With r²SCAN+rVV10 shifted to the HSE06 gap, we obtain for SbXeF7 (#14) a n(589 nm) at 25° from c of 1.47, a principal refractive index at 589 nm (32° from a) of 1.53 and an index of refraction along b at a wavelength of 589 nm of 1.68. Calculations on AlSr3As3 (#64) with r²SCAN+rVV10 yield a VB1–VB2 splitting of 0.00 eV.